KBe2BO3F2 (space group R32) (-1.5% biaxial strain in the (10-10) plane) was studied in PBEsol (remark: without LO-TO splitting), where its highest zone-center phonon frequency equals 1319 cm-1.

BaCaGa₄ (space group Imm2) was studied in r2SCAN, where its unscreened plasma energy of free electrons equals 2.52 eV, its least unscreened plasma energy over polarisations equals 2.21 eV, its lowest plasmon equals 12.01 eV, its sunlight absorbed by an opaque piece equals 43 %, its daylight through a 10 nm film equals 12 % and its width of hyperbolic range equals 0.00 eV.

Within DD-RSH-CAM, a sulfur-site vacancy (VS) in BaSrTiS₄ (space group P2₁/m) (reduced coordinates (0.92, 0.25, 0.64), position 2e) (remark: further charges may be stable) is found to have a transition level above valence band (+2/+1) of 2.34 eV and a transition level below conduction band (+2/+1) of 1.49 eV.

Within r2SCAN, Cs₂Hg₂F₇ (space group P-1) is found to have an electron mass (at 20° from c) of 3.9 m_e, an electron mass (at 7° from a) of 15 m_e and an electron mass (at 3° from the normal to the ac plane) of 40 m_e.

A sulfur-on-oxygen antisite (SO) in Dy₂OS₂ (space group P2₁/c) was studied in r²SCAN with HSE06 band edges (remark: 4f levels left out), where its transition level above valence band (+2/0) equals 0.66 eV and its transition level below conduction band (+2/0) equals 2.89 eV.

Fe₂InI₈ (space group Cm) was studied in HSE06, where its sizes of the largest moments within atomic spheres (Fe) equals 3.85 μB and its sizes of the largest moments within atomic spheres (I) equals 0.16 μB.

Zr4Ta4Se3S (space group I4mm) (on the lattice of Ti4Ta4Se3S) was studied in r²SCAN+D3(BJ), where its calculated band gap equals 0.00 eV.

Th₃As₄ (space group I-43d) was studied in r²SCAN+rVV10, where its volume equals 24.9 Å³/atom.

Within PET-MAD-S 1.6 (machine-learned potential), Ru4ZnGa5 (space group P4/mmm) is found to have an elastic constant C44 of 68.00 GPa, a Poisson's ratio (Hill average) of 0.300, a longitudinal speed of sound in a polycrystal of 5.143 km/s, a transverse speed of sound in a polycrystal of 2.747 km/s and an elastic Debye temperature of 381.4 K.

Within r²SCAN+rVV10, Cu₂O (110) [Pn-3m] covered by Cu₂HgSiTe₄ (110) [I-42m] is found to have a shortest distance across of 2.01 Å.

Within HSEsol, MgHgTe₂ (space group R3m) is found to have a calculated least direct gap of 0.98 eV, a density of 5.95 g/cm³ and an energy above competing phases of 9 meV/atom.

A germanium-on-phosphorus antisite (GeP) in BeGeP₂ (space group I-42d) (defect formation energy minimized over growth conditions) was studied in r²SCAN with HSE06 band edges, where its formation energy with Fermi level at valence band top (charge +1) equals 1.21 eV, its formation energy with Fermi level at valence band top (charge 0) equals 1.28 eV and its formation energy with Fermi level at valence band top (charge -1) equals 1.94 eV.

Within r²SCAN, harmonic, ErCu₄Ge₂ (space group P4₂/mnm) is found to have a root-mean-square displacement of Ge along one axis at 298 K by r2SCAN of 0.0814 Å.

Ca₂Au₃Zn₄Ge (space group P-4m2) was studied in r2SCAN, where its interband ε2 (0.5 eV) equals 116, its interband ε2 (0.75 eV) equals 43, its interband ε2 (1 eV) equals 41, its interband ε2 (1.25 eV) equals 29, its interband ε2 (1.5 eV) equals 24 and its interband ε2 (2 eV) equals 18.

Within HSE06, K₂BiSbS₄ (space group P2/m) is found to have a calculated least direct gap of 2.07 eV, a calculated band gap with spin-orbit coupling of 1.33 eV and a calculated least direct gap with spin-orbit coupling of 1.76 eV.

Na₂LaNdSe₄ (space group P2/m) was studied in r²SCAN+rVV10, where its field gradient Vzz (La) equals 2.90 ×10²¹ V/m², its field gradient's asymmetry (La) equals 0.07, its quadrupole coupling size (La) equals 14.5 MHz and its highest NQR line (La) equals 3.10 MHz.